| compound | symmetry | system | functional | result |
|---|---|---|---|---|
| Ibam Ba2ZnAs2(110) on R-3m Ba2PCl(0001) | - | - | r²SCAN+rVV10 | interface separation energy 0.453 J/m²; smallest cross-interface atomic separation 3.04 Å; interface dipole -0.748 eV |
| YCo3B2 | No. 191 | - | r2SCAN meta-GGA | single-crystal elastic constant C11 402 GPa; single-crystal elastic constant C12 98.3 GPa; single-crystal elastic constant C13 131 GPa; single-crystal elastic constant C33 335 GPa; single-crystal elastic constant C44 144 GPa |
| Sc6Ga2Al | No. 189 | - | r2SCAN meta-GGA | Sc–Al nearest-neighbor distance 2.85 Å; Sc–Ga nearest-neighbor distance 2.86 Å |
| Lu6IrO12 | R-3 | neutral O vacancy, site 18f at 0.03 0.22 0.4, O-rich | r2SCAN meta-GGA | formation energy 2.46 eV |
| Cs2Cu2ZrTe4 | No. 21 | - | r²SCAN+rVV10 | shear modulus of elasticity 17.0 GPa; Young's modulus 42.2 GPa; Poisson's coefficient ν 0.24; density ρ 5.55 g/cm3; K 26.6 GPa; Ranganathan–Ostoja-Starzewski anisotropy index 0.29 |
| Li6Hg3In | P21/m | - | r2SCAN meta-GGA | density ρ 7.08 g/cm3; decomposition energy (negative if stable) 9 meV/atom; cohesive energy per atom 1.67 eV atom⁻¹; electronic density of states at the Fermi level N(E_F) 0.26 per eV per atom |
| V2PtN | No. 63 | - | r2SCAN meta-GGA | density of states at the Fermi level 0.68 per eV per atom |
| Mg5NiRh5P | No. 12 | short dopant–dopant distance | mBEEF | density of electronic states g(E) within roughly 0.4 eV on either side of the Fermi level 0.302 states/eV per atom |
| Ag2Au5Al | No. 55 | - | r2SCAN meta-GGA | average volume per atom 17.2 Å^3/atom |
| C14H16N6O4 | No. 4 | - | r²SCAN+rVV10 | E above hull 363 meV/atom; cohesive energy per atom 4.73 eV atom⁻¹; density ρ 1.47 g/cm3 |
| AlTe | No. 194 | - | DD-r²SCANH with spin-orbit coupling | theoretical energy band gap 1.68 eV |
| ordered ZnSn0.5Ge0.5P2 | No. 82 | - | r²SCAN + spin-orbit coupling | undoped electrical conductivity over relaxation time along the a axis at 900 K 0.0023 ×10¹⁸ per Ω m s; σ_cc/τ at zero doping and T = 900 K 0.0022 ×10¹⁸ per Ω m s |